First-principles data

formula & symmetry & system & theory & remark & result \\
\hline
triclinic C$_{14}$H$_{20}$CuN$_{10}$O$_{8}$ & P-1 & - & r2SCAN+rVV10 & - & J$_{s}$ 0.024 T \\
stannite CuZn$_{2}$GaS$_{4}$ & - & antisite Zn on the Ga sublattice (ZnGa) & r2SCAN with HSE06 band edges & - & unpaired electron count at charge 0 1; unpaired electron count at charge -1 0.00 \\
trigonal TlVAsI$_{6}$ & P312 & - & hybrid DFT (HSE06) & - & calculated VBM–CBM gap 2.26 eV \\
C4H3N3 & Pc & at 6 GPa & r2SCAN+D3(BJ) & doubtful; without LO-TO splitting & highest optical phonon frequency at Γ 3309 cm^-1 \\
trigonal BaMnPuO$_{6}$ & P-31c & - & r2SCAN+U & - & depth of the other spin channel's band edge below the valence band maximum 0.48 eV; CBM offset between the two spin channels 0.83 eV \\
tetragonal La$_{2}$Co$_{2}$SnSi & P4mm & - & DFT (r2SCAN) & - & atomic volume 22.5 Å³/atom \\
tetragonal BaAg$_{2}$CrS$_{4}$ & I-42m & - & DFT (r2SCAN) & - & S quadrupolar coupling magnitude 9.84 MHz; highest zero-field quadrupole resonance frequency of the S nuclei 4.92 MHz \\
rhombohedral bismuth magnesium titanate & R3 & - & DFT (r2SCAN) & - & stiffness matrix element C$_{15}$ -5.0 GPa \\